Crystal & Space group & Theory & Result \\
\hline
Ir₃Cr & Pm-3m & DFT-PBEsol & ωp for majority-spin electrons 6.6 eV; density of states at the Fermi energy in the majority spin channel 0.50 per eV per atom; λep for majority-spin carriers 0.51; majority-spin transport electron-phonon coupling constant 0.57; minority-spin plasma energy 3.9 eV; density of states at the Fermi energy in the minority spin channel 0.18 per eV per atom \\
InIr₂Sc & P4/mmm & PBEsol with spin–orbit coupling & plasma energy ħω_p 2.9 eV; root-mean-square Fermi velocity 0.53 ×10⁶ m/s; DOS at EF summed over both spin channels 0.19 per eV per atom; λep 0.10; λtr 0.10; phonon energy at 50% of the integrated transport EPC strength λtr 13 meV \\
Pt₆TiY & P4/mmm & DFT (r2SCAN) & plasma energy ħω_p 3.6 eV; root-mean-square Fermi velocity 0.43 ×10⁶ m/s; logarithmic moment ωln of the Eliashberg function 12 meV; ħω̄_2 15 meV; λ⟨ω²⟩ 44 meV²; energy below which phonons contribute 50% of the EPC constant λ 13 meV \\
ZnNi₄Zr & F-43m & DFT (r2SCAN) & plasma energy ħω_p 2.9 eV; root-mean-square Fermi velocity 0.27 ×10⁶ m/s; logarithmic moment ωln of the Eliashberg function 16 meV; ħω̄_2 20 meV; λ⟨ω²⟩ 96 meV²; energy below which phonons contribute 50% of the EPC constant λ 15 meV \\
Mo2Zn9Ga3 & P-3m1 & DFT (r2SCAN) & a-axis plasma energy 4.0 eV; ωp (E ∥ c) 4.4 eV \\
γ′-PdFe₃N & - & DFT-PBEsol & ωp for majority-spin electrons 3.2 eV; density of states at the Fermi energy in the majority spin channel 0.17 per eV per atom; λep for majority-spin carriers 0.51; majority-spin transport electron-phonon coupling constant 0.53; minority-spin plasma energy 2.5 eV; density of states at the Fermi energy in the minority spin channel 0.55 per eV per atom \\
Nb₅B₆ & Cmmm & DFT (r2SCAN) & plasma energy ħω_p 5.0 eV; root-mean-square Fermi velocity 0.63 ×10⁶ m/s; DOS at EF summed over both spin channels 0.27 per eV per atom; λep 0.33; λtr 0.34; phonon energy at 50% of the integrated transport EPC strength λtr 30 meV \\
GaIr₄MgSc₂ & P4/mmm & DFT (r2SCAN) & plasma energy ħω_p 5.4 eV; root-mean-square Fermi velocity 0.73 ×10⁶ m/s; DOS at EF summed over both spin channels 0.32 per eV per atom; λep 0.15; λtr 0.15; phonon energy at 50% of the integrated transport EPC strength λtr 14 meV \\
Sc3InN2 & P63/mmc & DFT (r2SCAN) & plasma energy ħω_p 4.1 eV; root-mean-square Fermi velocity 0.53 ×10⁶ m/s; DOS at EF summed over both spin channels 0.35 per eV per atom; λep 0.28; λtr 0.32; phonon energy at 50% of the integrated transport EPC strength λtr 19 meV \\
Ni₄LaB & P6/mmm & DFT (r2SCAN) & plasma energy ħω_p 3.4 eV; root-mean-square Fermi velocity 0.37 ×10⁶ m/s; DOS at EF summed over both spin channels 0.40 per eV per atom; λep 0.26; λtr 0.26; phonon energy at 50% of the integrated transport EPC strength λtr 16 meV \\
MnP-type MoAs & - & DFT (r2SCAN) & plasma energy ħω_p 3.1 eV; root-mean-square Fermi velocity 0.33 ×10⁶ m/s; logarithmic moment ωln of the Eliashberg function 18 meV; ħω̄_2 20 meV; λ⟨ω²⟩ 210 meV²; energy below which phonons contribute 50% of the EPC constant λ 18 meV \\
Au₃Sc & Pmmn & DFT (r2SCAN) & plasma energy ħω_p 4.8 eV; root-mean-square Fermi velocity 0.66 ×10⁶ m/s; logarithmic moment ωln of the Eliashberg function 10 meV; ħω̄_2 14 meV; λ⟨ω²⟩ 60 meV²; energy below which phonons contribute 50% of the EPC constant λ 9.0 meV \\